Simulation summary

Q: What does G0W0 from r²SCAN, with spin-orbit coupling where it matters, averaged at 300 K, over all directions give for Ba₂(SO₄)₂·H₂O in P3₁, no. 144 (start: r²SCAN, carriers: electrons)?
A: The ⟨me*⟩ (G₀W₀) is 0.55 m_e.

Task: estimate the r2SCAN result for V₆RuGa intermetallic in Pm3̄, no. 200 (remark: metallic, and in good metals electrons carry most of the heat).
Answer: K/G 2.32, longitudinal speed of sound 6.71 km s⁻¹, transverse acoustic velocity 3.51 km s⁻¹, mean sound speed 3.92 km s⁻¹, Debye temp. 493 K and minimum lattice contribution to the thermal conductivity 1.4 W/(m·K)